Calculated properties

When zinc-blende GaSb is calculated with PBE, the unit cell volume (8 atoms) is 240.4 Å³.

When FeSi4P4 (P1) is calculated with r²SCAN+rVV10, the unit cell volume is 142.1 Å³, the number of formula units Z is 1 and the volume per atom is 15.79 Å³.

When YbVO4 (I4_1/amd) is calculated with PBE0, the unit cell volume (24 atoms) is 309.6 Å³ and the volume per atom is 12.90 Å³.

When HfNb2C3 (P-3m1) is calculated with MS1, the unit cell volume is 162.7 Å³, the number of formula units Z is 2 and the volume per atom is 13.56 Å³.